Formula	Space group	Method	E_onset (direct absorption, α = 1/μm) [eV]	Calculated absorption onset relative to the band gap [eV]	E_onset (direct absorption, α = 10/μm) [eV]	α_dir(589 nm) [per μm]	Theoretical maximum power conversion efficiency of a 0.5 μm thick solar cell from direct absorption [%]
Sr2AmO4	Pbam	r2SCAN shifted to the HSE06 gap	3.40	0.60	5.04	0.00	1.7
thallium manganese zirconium fluoride (TlMnZrF7)	Cmcm, no. 63	r2SCAN+U shifted to the HSE06 gap	5.91	0.18	6.99	0.00	0.0
Rb2(HTe)(SeH)	Pm	r2SCAN+rVV10 shifted to the HSE06 gap	3.52	0.02	4.16	0.00	1.2
C11H16O5	P-1, no. 2	r2SCAN+rVV10 shifted to the HSE06 gap	5.37	0.16	7.29	0.00	0.0
Rb2ICl	R-3m, no. 166	r2SCAN shifted to the HSE06 gap + spin-orbit coupling	4.78	0.21	5.88	0.00	0.0
C10H8ClMnN3O2	P-1, no. 2	r2SCAN+rVV10 shifted to the HSE06 gap	3.60	0.15	4.69	0.00	0.6
C14H16O5	P-1, no. 2	r2SCAN+rVV10 shifted to the HSE06 gap	4.45	0.01	5.06	0.00	0.0
C16H17ClO6	C2, no. 5	r2SCAN+rVV10 shifted to the HSE06 gap	4.93	0.04	4.99	0.00	0.0